compound, space group, functional, result
trigonal LaMg2P2, "P-3m1, #164", DFT (r2SCAN), cell volume V (Z = 1) 111.7 Å³; volume per atom 22.34 Å³
Cs2LiCrH6, P-3m1, WC, cell volume V (Z = 1) 163.1 Å³
hexagonal La2Ni2GeAs, "P-6m2, #187", SevenNet-l3i5 (machine-learned potential), cell volume V 125.7 Å³; number of atoms in the cell 6
monoclinic SrTeO3, "P2_1/m, #11", DFT (r2SCAN), cell volume V (Z = 2) 165.6 Å³; volume per atom 16.56 Å³
tetragonal In3GaSe4, "I-42m, #121", PET-OMAD-S (machine-learned potential), cell volume V 408.3 Å³; number of formula units Z 2
tetragonal TiCrN, "P4/nmm, #129", HSE03, cell volume V (Z = 2) 60.65 Å³
defect chalcopyrite CdAl2Se4, "I-4, #82", PET-OMat-S (machine-learned potential), cell volume V 375.6 Å³; number of formula units Z 2
triclinic Bi2Sb2STe5, "P1, #1", SevenNet-l3i5+D3(BJ) (machine-learned potential), cell volume V (10 atoms) 313.4 Å³; volume per atom 31.34 Å³